First-principles data

At the r2SCAN + SOC level, AgPb2Br5 (#15) shows a Seebeck coefficient S of the undoped material in its most conductive direction at 900 K of 577 μV/K, a zero-doping Seebeck coefficient at 900 K in the second most conductive principal direction of 749 μV/K and an intrinsic Seebeck coefficient along the least conductive principal axis at 900 K of -1034 μV/K.